crystal, symmetry, theory, result
AlMg6Zn, P-6m2, r²SCAN, ε2^inter(0.5 eV) 142; ε2^inter(0.75 eV) 110; ε2^inter(1 eV) 92; ε2^inter(1.25 eV) 48; ε2^inter(1.5 eV) 32; ε2^inter(2 eV) 16
CsAg2Hg2F7, I4/mmm, r²SCAN, ε2^inter(0.5 eV) 0.00; ε2^inter(0.75 eV) 0.00; ε2^inter(1 eV) 0.00; ε2^inter(1.25 eV) 0.06; ε2^inter(1.5 eV) 0.31; ε2^inter(2 eV) 0.40
MnMo5, Cmmm, r²SCAN, ε2^inter(3 eV) 25; ε2^inter(5 eV) 17
MnBe12, I4/mmm, r²SCAN, ε2^inter(3 eV) 17; ε2^inter(5 eV) 12
SmRuGe, Pnma, r²SCAN, ε2^inter(0.5 eV) 39; ε2^inter(0.75 eV) 31; ε2^inter(1 eV) 27; ε2^inter(1.25 eV) 24; ε2^inter(1.5 eV) 25; ε2^inter(2 eV) 16
Ca2Ge2Pt, C2/m, r²SCAN, ε2^inter(0.5 eV) 28; ε2^inter(0.75 eV) 20; ε2^inter(1 eV) 15; ε2^inter(1.25 eV) 12; ε2^inter(1.5 eV) 12; ε2^inter(2 eV) 13
Y5PdS4, C2/m, r²SCAN, ε2^inter(0.5 eV) 56; ε2^inter(0.75 eV) 33; ε2^inter(1 eV) 36; ε2^inter(1.25 eV) 22; ε2^inter(1.5 eV) 14; ε2^inter(2 eV) 8.0
BaIn9Sr2, R-3m, r²SCAN, ε2^inter(3 eV) 9.9; ε2^inter(5 eV) 2.8
Pd5SeTl, P4/mmm, r²SCAN, ε2^inter(3 eV) 10; ε2^inter(5 eV) 5.6
MgIr4ZnGa2, P4/mmm, r²SCAN, ε2^inter(3 eV) 13; ε2^inter(5 eV) 6.1
Er5NiPb3, P6_3/mcm, r²SCAN, ε2^inter(3 eV) 12; ε2^inter(5 eV) 9.1
Ca2Ni3CuGe4, P-4m2, r²SCAN, ε2^inter(3 eV) 6.5; ε2^inter(5 eV) 7.9
MnPd2Sc, Fm-3m, r²SCAN, ε2^inter(0.5 eV) 39; ε2^inter(0.75 eV) 9.2; ε2^inter(1 eV) 4.1; ε2^inter(1.25 eV) 3.1; ε2^inter(1.5 eV) 3.2; ε2^inter(2 eV) 4.8
Ge3La2Ni4Sb, P4mm, r²SCAN, ε2^inter(0.5 eV) 44; ε2^inter(0.75 eV) 25; ε2^inter(1 eV) 14; ε2^inter(1.25 eV) 10; ε2^inter(1.5 eV) 12; ε2^inter(2 eV) 14
Cs2KAg2Br7, I4/mmm, r²SCAN+rVV10, ε2^inter(3 eV) 0.11; ε2^inter(5 eV) 0.69
N2Zr3, Immm, r²SCAN, ε2^inter(0.5 eV) 34; ε2^inter(0.75 eV) 22; ε2^inter(1 eV) 22; ε2^inter(1.25 eV) 22; ε2^inter(1.5 eV) 24; ε2^inter(2 eV) 24
PtTe5, P2/m, r²SCAN+rVV10, ε2^inter(3 eV) 11; ε2^inter(5 eV) 4.4
AuSc2Se, R-3m, r²SCAN, ε2^inter(3 eV) 7.1; ε2^inter(5 eV) 7.2
A15 BiNb3, -, r²SCAN, ε2^inter(3 eV) 23; ε2^inter(5 eV) 9.3
Ag2Y3Zn2, C2/m, r²SCAN, ε2^inter(0.5 eV) 73; ε2^inter(0.75 eV) 55; ε2^inter(1 eV) 35; ε2^inter(1.25 eV) 26; ε2^inter(1.5 eV) 18; ε2^inter(2 eV) 15
Ga2In, P6_3/mmc, r²SCAN, ε2^inter(3 eV) 4.7; ε2^inter(5 eV) 1.1
tin antimonide, Cmcm, r²SCAN+rVV10, ε2^inter(3 eV) 16; ε2^inter(5 eV) 6.6
Cu4Sr3Zn7, C2/m, r²SCAN, ε2^inter(0.5 eV) 72; ε2^inter(0.75 eV) 34; ε2^inter(1 eV) 28; ε2^inter(1.25 eV) 21; ε2^inter(1.5 eV) 15; ε2^inter(2 eV) 11
GaIn2, I4/mcm, r²SCAN, ε2^inter(0.5 eV) 155; ε2^inter(0.75 eV) 118; ε2^inter(1 eV) 74; ε2^inter(1.25 eV) 54; ε2^inter(1.5 eV) 39; ε2^inter(2 eV) 18
Mg2NRh6, Fm-3m, r²SCAN, ε2^inter(0.5 eV) 112; ε2^inter(0.75 eV) 71; ε2^inter(1 eV) 46; ε2^inter(1.25 eV) 29; ε2^inter(1.5 eV) 34; ε2^inter(2 eV) 12
Ca5SrZn6, Cmmm, r²SCAN, ε2^inter(3 eV) 5.2; ε2^inter(5 eV) 3.9
CaPd4GaSn2, R-3m, r²SCAN, ε2^inter(3 eV) 7.1; ε2^inter(5 eV) 5.9
CaLaSi3Zn, Fmmm, r²SCAN, ε2^inter(3 eV) 14; ε2^inter(5 eV) 7.8
CuS4SnZr, Imma, r²SCAN, ε2^inter(0.5 eV) 3.4; ε2^inter(0.75 eV) 1.0; ε2^inter(1 eV) 2.0; ε2^inter(1.25 eV) 5.2; ε2^inter(1.5 eV) 10; ε2^inter(2 eV) 6.6
La2Ru2In, Immm, r²SCAN, ε2^inter(3 eV) 17; ε2^inter(5 eV) 6.4
B2Ni7Y3, R-3m, r²SCAN, ε2^inter(3 eV) 13; ε2^inter(5 eV) 7.3
YNi6Ge4, P-6m2, r²SCAN, ε2^inter(0.5 eV) 73; ε2^inter(0.75 eV) 46; ε2^inter(1 eV) 28; ε2^inter(1.25 eV) 23; ε2^inter(1.5 eV) 21; ε2^inter(2 eV) 19